First-principles data

r²SCAN gives cubic Rb₂BiNbO₆ (Fm3̄m, No. 225) a unit-cell volume of 561.8 Å³, a number of formula units Z of 4 and a volume per atom of 14.04 Å³.
vdW-DF3-opt2 gives tetragonal Ti₃O₅F₂ (I4̄m2, No. 119) a unit cell volume (20 atoms) of 246.4 Å³.
CHGNet 0.3.0 (machine-learned potential) gives tetragonal GeWO₅ (I4mm, No. 107) a unit cell volume of 232.7 Å³ and a number of formula units Z of 2.
MACE-MPA-0 (machine-learned potential) predicts that cubic Cr₈N (Fm3̄m, No. 225) has a conventional cell volume of 408.9 Å³, a number of atoms in the cell of 36 and a volume per atom of 11.36 Å³.
GGA-PBE gives In3N2As (P3m1) a cell volume (6 atoms) of 119.7 Å³ and a volume per atom of 19.95 Å³.
GGA-PBEsol gives orthorhombic Sc₂SSe₂ (Immm, No. 71) a volume of the unit cell of 222.8 Å³ and a number of formula units Z of 2.
r²SCAN predicts that ScAuGa (P-62m) has a volume of the unit cell (9 atoms) of 163.8 Å³ and a volume per atom of 18.20 Å³.
PBE+D3(BJ) predicts that rhombohedral Sb2Se3 (R-3m) has a cell volume V (hexagonal axes) of 392.0 Å³ and a number of atoms in the cell of 15.
PET-OMAD-S (machine-learned potential) gives monoclinic LaCN₂F (P2₁/m, No. 11) a unit cell volume of 137.4 Å³ and a number of atoms in the cell of 10.
HSE predicts that SrTh3CN3 (Pm-3m) has a conventional cell volume (Z = 1) of 142.8 Å³.
GGA-PBEsol predicts that Mg4NbRh5 (P4/mmm) has a volume of the unit cell (Z = 1) of 149.5 Å³ and a volume per atom of 14.95 Å³.
optB86b-vdW gives PtSe2I6 (P-1) a conventional cell volume (Z = 1) of 318.3 Å³.
r²SCAN predicts that monoclinic Sr₂MgReO₆ (C2/m, No. 12) has a cell volume V of 244.6 Å³ and a number of formula units Z of 2.
PET-OMat-S (machine-learned potential) gives tetragonal TlGaTe₂ (P4/mmm, No. 123) a unit cell volume (4 atoms) of 123.8 Å³ and a volume per atom of 30.96 Å³.
MACE-MPA-0 (machine-learned potential) gives monoclinic MgY₂Te₄ (C2/m, No. 12) a volume of the conventional unit cell (Z = 2) of 459.4 Å³ and a volume per atom of 32.81 Å³.
GGA-PBE predicts that YNbO4 (P2/c) has a unit-cell volume (Z = 2) of 149.6 Å³.
optB88-vdW gives tetragonal EuIrGe₃ (I4mm, No. 107) a volume of the conventional unit cell of 201.6 Å³, a number of formula units Z of 2 and a volume per atom of 20.16 Å³.
GGA-PBEsol gives orthorhombic Pb₃O₄ (Pbam, No. 55) a unit cell volume (14 atoms) of 232.5 Å³.
r2SCAN+D3(BJ) predicts that IrO2 (P42/mnm) has a volume of the unit cell (Z = 2) of 63.27 Å³.
PET-OMat-S (machine-learned potential) predicts that Nb5MnPt4 (P4/mmm) has a unit cell volume of 161.7 Å³, a number of formula units Z of 1 and a volume per atom of 16.17 Å³.
GGA-PBE gives monoclinic Zr₂Ni₂GeSi₃ (Pm, No. 6) a volume of the unit cell of 125.0 Å³, a number of atoms in the cell of 8 and a volume per atom of 15.62 Å³.
HISS gives LaInSb2Te6 (Imm2) a cell volume V of 669.8 Å³, a number of formula units Z of 2 and a volume per atom of 33.49 Å³.
SevenNet-0 (machine-learned potential) predicts that pyrochlore Y₂V₂O₇ has a unit cell volume (88 atoms) of 1040 Å³ and a volume per atom of 11.81 Å³.
rVV10 gives orthorhombic Hf₂BC (Amm2, No. 38) a volume of the unit cell of 99.90 Å³ and a number of atoms in the cell of 8.
PET-OMat-S (machine-learned potential) predicts that MoPdGeSi (Pmn21) (remark: doubtful: it relaxed to a cell whose proportions differ from the given one's by over 8%) has a unit cell volume of 125.5 Å³ and a number of formula units Z of 2.
r²SCAN predicts that K3BS3 (R3m) has a unit cell volume (hexagonal axes, Z = 3) of 626.0 Å³ and a volume per atom of 29.81 Å³.
r²SCAN predicts that orthorhombic CoNiSiP (Pmc2₁, No. 26) has a unit cell volume (Z = 2) of 92.40 Å³.
MACE-MPA-0 (machine-learned potential) gives tetragonal LiAlSe₂ (I4̄2d, No. 122) a volume of the conventional unit cell of 379.4 Å³ and a number of atoms in the cell of 16.
OFR2 predicts that Y3PdIn2 (P-3m1) has a unit cell volume of 145.7 Å³ and a number of atoms in the cell of 6.
rVV10 predicts that C18H10S4 (P-1) (remark: doubtful: the cell isn't fully relaxed) has a unit cell volume (32 atoms) of 377.1 Å³.
r²SCAN predicts that hexagonal La₆FeSn₂ (P6̄2m, No. 189) has a cell volume V of 286.1 Å³ and a number of formula units Z of 1.
LDA gives trigonal Al₃P₂As (P3m1, No. 156) a volume of the unit cell of 124.5 Å³ and a number of formula units Z of 1.